DFT results

Crystal	Symmetry	Functional	Remark	Bulk modulus B0 [GPa]
NiAsO3	P-31m	r²SCAN+U	-	103
ScHf5	P-62m	r²SCAN	-	100
Ti2Ta2Nb5	P-1	r²SCAN	-	164
Hf2CS MAX phase	P6_3/mmc	r²SCAN	-	183
Y2CrAlO6	P4/mmm	GGA-PBEsol	not the ground state	213
ordered Ga0.5Al1.5Se3	P1	r²SCAN	-	34
ordered Bi2Te1.5S1.5	R-3m	r²SCAN+rVV10	-	32
Ca5Ga6O14	Cmc2_1	r²SCAN	-	106